Simulation summary

According to r²SCAN, K2RuO3 (P63/m) has a field gradient Vzz (Ru) of -9.07 ×10²¹ V/m², a field gradient's asymmetry (Ru) of 0.00, a quadrupole coupling size (Ru) of 101 MHz, a highest NQR line (Ru) of 30.3 MHz, a field gradient Vzz (O) of 3.95 ×10²¹ V/m² and a field gradient's asymmetry (O) of 0.24. According to r²SCAN, tetragonal TlGdCu2F8 (No. 97) has an effective density of valence states at 300 K of 2e+21 per cm³, a distance to the next valence band of its spin of 0.41 eV and a distance to the valence top of the other spin of 0.00 eV. At the a dielectric-dependent hybrid + SOC level, a β-Al0.25In0.5Ga1.25O3/β-AlxIn1−xGaO3 (x = 0.75) heterostructure on a (010) β-Ga2O3 substrate shows an electron barrier from the first layer into the second of 0.820 eV, a computed first layer's gap of 4.582 eV and a computed second layer's gap of 5.541 eV. According to HSE06, CuGaTi2S6 (R3) has a computed smallest direct gap of 1.017 eV. According to r²SCAN, Ir2TaAl (P4/mmm) has a states at the Fermi level of 0.38 per eV per atom. At the PBEsol+DMFT level, a slab model of the (110) surface of VMnAl2 (thickness t ≈ 12 Å) shows a largest lasting moment of a d shell in the paramagnet of 1.564 μB, a largest instantaneous moment of a d shell of 2.454 μB and a mass enhancement of the quasiparticles of 2.148. At the r²SCAN level, AgBiGe2O6 (C2/c) shows a volume of 14.4 Å³/atom. Measurements on Pb3Zn3V2TeO14 (P321) find a density of 6.343 g/cm³ (trigonal, X-ray density, X-ray diffraction). According to r²SCAN, trigonal Pb3Zn3V2TeO14 (No. 150) has a density of 6.30 g/cm³, an energy above competing phases of -18 meV/atom and a cohesive energy of 4.62 eV/atom. According to r²SCAN, a (116)-oriented tetragonal La2IrGa10 surface (No. 139) (outermost layer Ga, subsurface 3 Ga) has a tensile surface stress averaged over directions of 2.3 N/m. At the r2SCAN+D3(BJ) level, tetragonal Pd5SnSe2 (No. 139) ((001) in-plane biaxial strain of +3%) shows a lowest optical phonon at the zone centre (negative if imaginary) of 70.42 cm⁻¹. According to GFN1-xTB (tight binding), beta-Si3N4 (P63/m) (-0.8% uniaxial strain along [0001]) has a hole mass (harmonic mean over directions) of 1.715 m_e, an energy relative to the unstrained cell of 0.746 meV/atom and a uniaxial stress, positive in tension of -2.640 GPa. According to r2SCAN+rVV10, orthorhombic LiSrBi (No. 62) has a highest phonon frequency of 337 cm-1, a highest longitudinal phonon frequency at gamma of 331 cm-1, a mean phonon frequency of 150 cm-1, a Debye temperature of the mean phonon frequency of 288 K, a widest phonon gap of 74 cm-1 and a zero point energy of 27.9 meV/atom. At the r²SCAN level, tetragonal Zr5Fe2Au (No. 140) shows a largest spin moment within a sphere of 2.08 μB and a best other order less best altermagnet of -9.9 meV per magnetic atom. According to Ziman's formula (on r2SCAN's electron-phonon coupling, with PBEsol's spin-orbit correction), hexagonal Hf2InP (No. 194) has a rise of the phonon-limited resistivity with temperature at 300 K in r2SCAN, with any correction for spin-orbit coupling of 0.351 % per K. According to PET-OMat-S (machine-learned potential), Ti6In2N (P-3m1) (at 1.5 GPa) has a volume of 16.2 Å³/atom. At the r²SCAN level, LaAu2GaGe (P4/nmm) shows a bulk modulus of 103 GPa. At the optB86b-vdW level, orthorhombic NbRu3Ni2Al4 (No. 38) shows a density of states within about 0.2 eV of the Fermi level of 0.533 states/eV per atom. According to r²SCAN, Ta2CrCo (Fm-3m) has a lowest optical phonon at the zone centre (negative if imaginary) of 161.5 cm⁻¹. At the r²SCAN level, ScFeC (Cmmm) shows a states at the Fermi level per eV per atom of its element (Sc 3d) of 0.48, a states at the Fermi level per eV per atom of its element (Fe 3d) of 0.62 and a states at the Fermi level per eV per atom of its element (C 2p) of 0.12. According to r²SCAN, SrPdAu (Imma) has a reflectance (450 nm) of 54 %, a reflectance (550 nm) of 60 %, a reflectance (633 nm) of 59 % and a reflectance (650 nm) of 59 %. According to GGA-PBEsol, the (010) surface of Ag7Cu2 (P-1) (9.6 Å film) has a work function of 4.23 eV. At the r²SCAN level, orthorhombic Rh5Ge3 (No. 55) shows a states at the Fermi level per eV per atom of its element (Rh 4d) of 0.81, a states at the Fermi level per eV per atom of its element (Ge 4s) of 0.034 and a states at the Fermi level per eV per atom of its element (Ge 4p) of 0.18. At the r²SCAN level, orthorhombic TlCdScF6 (No. 74) shows an electrons per atom (filled shells, Sc 3d) of 1.0, a band centre from the valence band top (filled shells, Sc 3d) of -2.59 eV, an electrons per atom (filled shells, F 2p) of 5.7 and a band centre from the valence band top (filled shells, F 2p) of -1.80 eV. At the r2SCAN + SOC level, orthorhombic BaTe2 (barium ditelluride) (No. 62) (remark: The undoped crystal's own electrons and holes change the coefficient by 10 μV/K or more up to 10¹⁸ per cm³ at 600 K and up to 10¹⁹ at 900 K, and the second set's often at heavier doping and lower temperature too. Those values, of which some even have their sign reversed, hang on the gap, and on giving electrons and holes the same relaxation time. r2SCAN usually makes a gap too narrow. HSE06 gives these bands a gap of 0.76 eV) shows a undoped Seebeck coefficient (a, 300 K) of -62 μV/K, a undoped Seebeck coefficient (a, 600 K) of 40 μV/K, a undoped Seebeck coefficient (a, 900 K) of 58 μV/K, a undoped Seebeck coefficient (b, 300 K) of -431 μV/K, a undoped Seebeck coefficient (b, 600 K) of -300 μV/K and a undoped Seebeck coefficient (b, 900 K) of -239 μV/K. According to r2SCAN with HSE06 band edges, a tin dopant on an antimony site in half-Heusler HfCoSb (No. 216) (growth conditions giving the lowest defect formation energy) has a formation energy with Fermi level in mid gap of -0.29 eV. According to r²SCAN, a (0001)-oriented rhombohedral Co2Ir3 surface (No. 166) (outermost layer Ir, subsurface Co, Ir and Co) has a surface energy of 1.74 J/m2. At the r²SCAN level, monoclinic Ga(SO4)F (No. 15) (at T = 300 K) shows a median speed (heat carriers along the best direction) of 2.9 km/s and a median lifetime (heat carriers along the best direction) of 7.7 ps. At the r²SCAN level, Ba2InGa3 (Fmmm) shows a mean interband ε2 from 800 to 2500 nm of 22. At the r²SCAN level, cubic Sc2RuAu (No. 225) shows a unscreened plasma energy of free electrons of 5.78 eV, a lowest plasmon of 12.30 eV, a plasmonic quality −ε1/ε2 at 633 nm of 0.21, a sunlight absorbed by an opaque piece of 39 %, a daylight through a 10 nm film of 38 % and a mean interband ε2 from 800 to 2500 nm of 32. According to r2SCAN+rVV10, monoclinic Ac4Bi2N2S (No. 12) has a computed band gap of 0.00 eV. According to r²SCAN, monoclinic MgAlO(PO4) (No. 14) (at T = 300 K) has a median free path (heat carriers) of 67 nm, a median speed (heat carriers) of 3.8 km/s and a median lifetime (heat carriers) of 14 ps. According to r²SCAN, Sr2NBr (R-3m) (at 600 K) has a lattice thermal conductivity (a) of 2.0 W/(m K), a lattice thermal conductivity (b) of 2.0 W/(m K) and a lattice thermal conductivity (c) of 1.2 W/(m K).